First-principles data

PET-MAD-S 1.6 (machine-learned potential) gives orthorhombic Cu2GeSe3 (space group Imm2) a volume of the unit cell of 259.4 Å³, a number of atoms in the cell of 12 and a volume per atom of 21.61 Å³. LDA gives CdAlAsSe (space group R3m, rhombohedral) a cell volume (hexagonal axes) of 292.3 Å³, a number of atoms in the cell of 12 and a volume per atom of 24.36 Å³. r2SCAN gives BaGa2O4 (barium gallate) (space group Fd-3m, cubic) a volume of the conventional unit cell of 751.5 Å³ and a number of atoms in the cell of 56. PBEsol predicts that BaSrNiO4 (space group Cmcm) has a conventional cell volume (Z = 4) of 373.4 Å³.